Simulation summary

When orthorhombic silicon monoselenide (space group Cmc2_1, No. 36) is calculated with r2SCAN+D4, the energy cost of exfoliation per unit area (ΔE_exf) is 14.4 meV/Å².
We ran HSE on rhombohedral ordered ZnSe0.5Te0.375S0.125 (space group R3m, No. 160) and found that its volumetric mass density is 5.237 g cm⁻³, its mean nearest-neighbour distance is 2.475 Å, its length of lattice vector a is 8.253 Å, its cell length c is 20.22 Å, its mean separation ⟨d⟩ between tellurium and its 4 closest neighbors is 2.608 Å and its mean separation ⟨d⟩ between sulfur and its 4 closest neighbors is 2.414 Å.
When orthorhombic dipotassium diselenide (space group Cmce, No. 64) is calculated with GGA-PBEsol, the volumetric mass density is 2.925 g cm⁻³, the mean nearest-neighbour distance is 2.825 Å, the length of lattice vector a is 8.754 Å, the unit cell dimension b is 9.172 Å, the cell length c is 6.679 Å and the average K-site bond length (6 nearest neighbors) is 3.300 Å.
We ran r2SCAN+rVV10 on monoclinic CuTlNaCl6 (space group C2, No. 5) and found that its E_form is -1.15 eV atom⁻¹.
We ran r²SCAN on hexagonal Sn2Ga3CuY3 (space group P-62m, No. 189) and found that its absorption cross section per particle volume (C_abs/V) for a small sphere immersed in water, 400 to 700 nm is 12 μm²/μm³ and its absorption cross section per particle volume (C_abs/V) for a small sphere immersed in water, 700 to 1350 nm is 3.9 μm²/μm³.
When a missing F atom in monoclinic KBOF2 (space group P2_1/c, No. 14) (crystallographic site 4e at (0.49, 0.65, 0.07), synthesis conditions most favoring the defect) is calculated with r2SCAN with HSE06 band edges (remark: further charges may be stable), the defect formation energy ΔHD,q (q = +1, EF = EV) is -3.94 eV, the defect formation energy ΔHD,q (q = 0, EF = EV) is 1.94 eV and the defect formation energy ΔHD,q (q = -1, EF = EV) is 9.01 eV.
We ran HSE06@PBE on monoclinic Al3Ga4As7 (space group C2, No. 5) (C2 atomic arrangement with 48% mixed pairs) and found that its theoretical direct band gap is 1.784 eV.
We ran r2SCAN+rVV10 on monoclinic C7H12CuN5S3 (space group P2_1/m, No. 11) and found that its effective mass of holes in a direction inclined at 2° to [101] is 8.4 m_0 and its hole mass along the b-axis is 20 m_0.
When tetragonal AgSc2YO (space group P4/mmm, No. 123) is calculated with r²SCAN, the absorption cross section per particle volume (C_abs/V) for a small sphere immersed in water, 400 to 700 nm is 22 μm²/μm³ and the absorption cross section per particle volume (C_abs/V) for a small sphere immersed in water, 700 to 1350 nm is 6.7 μm²/μm³.
When Ti5BSb3 (space group P63/mcm) is calculated with r²SCAN, the N(EF) with SOC is 0.37 per eV per atom.
We ran r2SCAN with HSE06 band edges on O replacing As in orthorhombic MgSiAsP (space group I2_12_12_1, No. 24) and found that its trap level Et − Ev (0/+1) is 0.99 eV, its trap depth Ec − Et (0/+1) is 0.90 eV, its trap level Et − Ev (-1/0) is 1.30 eV and its trap depth Ec − Et (-1/0) is 0.59 eV.
We ran r²SCAN on rhombohedral SnTiMg2O6 (space group R3, No. 146) (T = 300 K) and found that its κ_lat (a axis) is 10 W/m·K, its b-axis lattice thermal conductivity is 10 W/m·K and its lattice thermal conductivity along [001] is 11 W/m·K.
When orthorhombic Tl2Au4SbBi (space group Fmmm, No. 69) is calculated with GGA-PBEsol, the volumetric mass density is 13.28 g cm⁻³, the mean nearest-neighbour distance is 2.858 Å, the length of lattice vector a is 7.774 Å, the unit cell dimension b is 8.505 Å, the cell length c is 11.55 Å and the average Tl-site bond length (6 nearest neighbors) is 2.884 Å.
When hexagonal Nb4GeB2P (space group P-6m2, No. 187) is calculated with r²SCAN, the principal component of the electric field gradient at the germanium site is -15.1 ×10²¹ V/m², the electric field gradient asymmetry η at the germanium nucleus is 0.00, the Ge quadrupolar coupling constant CQ (absolute value) is 71.4 MHz, the highest Ge NQR frequency is 11.9 MHz, the principal component of the electric field gradient at the boron site is -0.04 ×10²¹ V/m² and the principal component of the electric field gradient at the phosphorus site is -1.84 ×10²¹ V/m².
We ran r²SCAN on orthorhombic GaCu3Sr2 (space group Fmmm, No. 69) and found that its real dielectric function ε1(633 nm) is -11 and its Im(ε) at 633 nm is 8.3.
We ran r²SCAN on La3AlC (space group Pm-3m) and found that its real dielectric function ε1(633 nm) is -4.0 and its Im(ε) at 633 nm is 19.
When rhombohedral UTl6O6 (space group R-3, No. 148) is calculated with r²SCAN, the bulk-to-shear modulus ratio is 2.17, the longitudinal sound velocity vL is 2.13 km s⁻¹, the sound velocity vT (shear mode) is 1.14 km s⁻¹, the Debye velocity is 1.27 km s⁻¹, the Debye characteristic temperature is 138 K and the minimum lattice thermal conductivity κ_min is 0.33 W/m·K.
We ran r²SCAN on orthorhombic RuNb3 (space group Cmcm, No. 63) and found that its cell volume per atom is 16.7 Å3/atom.
When monoclinic Pt2BaAs2 (space group P2_1/m, No. 11) is calculated with r²SCAN, the ⟨q_Bader⟩(Ba) is 1.32 e, the ⟨q_Bader⟩(Pt) is -0.61 e and the ⟨q_Bader⟩(As) is -0.05 e.
We ran HSE06 with spin–orbit coupling on hole carriers in orthorhombic TiLaAsO2 (space group Cmcm, No. 63) and found that its thermoelectric power (TEP) at 900 K with doping of 1e+18 per cubic centimetre is -2 uV/K, its thermoelectric power (TEP) at 900 K with doping of 1e+19 per cubic centimetre is 25 uV/K and its thermoelectric power (TEP) at 900 K with doping of 1e+20 per cubic centimetre is 92 uV/K.
We ran r2SCAN+rVV10 on Sr3GaSb3 (space group P21/c) and found that its hull distance is 0.0 meV atom⁻¹, its cohesive energy is 3.53 eV atom⁻¹, its volumetric mass density is 4.93 g cm⁻³ and its heat of formation with spin-orbit effects included is -1.066 eV atom⁻¹. As measured, Sr3GaSb3 (P21/c) has a density of 4.92 g/cm³ (monoclinic, from X-ray cell).
When tetragonal Pt2RuTa (space group P4/mmm, No. 123) is calculated with r²SCAN, the bare conduction-electron plasma energy Ep is 4.60 eV, the minimum unscreened ħω_p over polarizations is 4.07 eV, the energy of the lowest plasmon mode is 14.19 eV, the solar absorptance at zero transmittance is 40 %, the daylight transmittance of a 10 nm film is 9 % and the energy width ΔE of the hyperbolic window is 0.00 eV.
We ran r2SCAN+rVV10 on triclinic C22H24Er2O16 (space group P-1, No. 2) and found that its shear modulus G is 10.8 GPa, its tensile modulus is 29.3 GPa, its Poisson's ratio ν is 0.35, its volumetric mass density is 2.41 g cm⁻³, its hydrostatic bulk modulus is 30.3 GPa and its universal anisotropy factor AU is 5.3.
We ran r2SCAN+rVV10 on rhombohedral Zn4KP3 (space group R-3m, No. 166) and found that its shear modulus G is 37 GPa and its tensile modulus is 92 GPa.